SrSi7N10 [Pc], Si self-interstitial (Si_{i}) | r2SCAN with HSE06 band edges | E(+4/+3) - E_VBM: 0.41 eV | E_CBM - E(+4/+3): 4.91 eV | E(+3/+2) - E_VBM: 1.09 eV | E_CBM - E(+3/+2): 4.24 eV | E(+2/+1) - E_VBM: 2.80 eV | E_CBM - E(+2/+1): 2.52 eV
ordered Sr0.8Ca0.2O [I4/m], La substituting for Sr (LaSr) | DD-RSH-CAM (remark: further charges may be stable) | E(+1/0) - E_VBM: 6.50 eV | E_CBM - E(+1/0): 0.02 eV
diamond (carbon), substitutional Li atom (LiC) | HSE06 | E(0/-1) - E_VBM: 2.36 eV | E_CBM - E(0/-1): 2.94 eV | E(-1/-2) - E_VBM: 3.37 eV | E_CBM - E(-1/-2): 1.94 eV | E(-2/-3) - E_VBM: 4.41 eV | E_CBM - E(-2/-3): 0.89 eV
orthorhombic barium indium oxide, antisite Ba on the In sublattice (BaIn), site 4b at 0.25 0.56 0.03 | r2SCAN with HSE06 band edges (remark: further charges may be stable) | E(0/-1) - E_VBM: 0.92 eV | E_CBM - E(0/-1): 1.27 eV
monoclinic HfO2 [P21/c], interstitial Cu | HSE06 | E(+3/+2) - E_VBM: 0.48 eV | E_CBM - E(+3/+2): 5.24 eV | E(+2/+1) - E_VBM: 2.39 eV | E_CBM - E(+2/+1): 3.32 eV | E(+1/-1) - E_VBM: 4.82 eV | E_CBM - E(+1/-1): 0.90 eV
Na2Li(NH2)3 [P42/m], Mg substituting for Na (MgNa), site 2f at 0.5 0.5 0.25 | r2SCAN with HSE06 band edges | E(+1/0) - E_VBM: 3.96 eV | E_CBM - E(+1/0): 0.03 eV
Y2ZnS4 [Pnma], Li substituting for Zn (LiZn) | r2SCAN with HSE06 band edges (remark: further charges may be stable) | E(0/-1) - E_VBM: 0.44 eV | E_CBM - E(0/-1): 2.95 eV
rock-salt BaTe [Fm-3m], K on Ba's site | HSE06 (remark: further charges may be stable) | E(0/-1) - E_VBM: 0.08 eV | E_CBM - E(0/-1): 2.23 eV